Computed values

1. CaTi2O5 (Pmmn, No. 59): HSE06 complexity factor of the electrons in HSE06 1.9, electron mass in HSE06, in the lightest direction 0.78 mₑ, electron mass in HSE06, in the heaviest direction 13.55 mₑ, least vertical distance from the electrons' band to the next, near its edge, in HSE06 0.41 eV, assured complexity factor of the electrons in HSE06 1.7, assured density-of-states mass of the electrons in HSE06 1.70 mₑ
2. In2GeSe (I-42d, No. 122): HSE06 complexity factor of the electrons in HSE06 0.8, electron mass in HSE06, in the lightest direction 0.04 mₑ, electron mass in HSE06, in the heaviest direction 0.04 mₑ, least vertical distance from the electrons' band to the next, near its edge, in HSE06 1.55 eV, assured complexity factor of the electrons in HSE06 0.8, assured density-of-states mass of the electrons in HSE06 0.03 mₑ